With r²SCAN+rVV10, we obtain for Au2IBr (P-421m) a density of 8.46 g/cm³, an energy above competing phases of 6 meV/atom and a cohesive energy of 2.71 eV/atom.

With r2SCAN meta-GGA, we obtain for Cd2GaLi (Fm-3m, No. 225) a formation energy of -0.1 eV/atom.

Calculations on Cs3RbSn (R-3m, No. 166) with r2SCAN meta-GGA yield a largest atomic moment of 0.72 μB, a magnetisation of 0.00 T, a size of the spin polarisation at Fermi level of 0.0 % and a lead of parallel spins over the best other order of -55 meV per magnetic atom.

Calculations on Fe7HRh (Cm, No. 8) with r2SCAN meta-GGA yield a volume of 11 Å³/atom.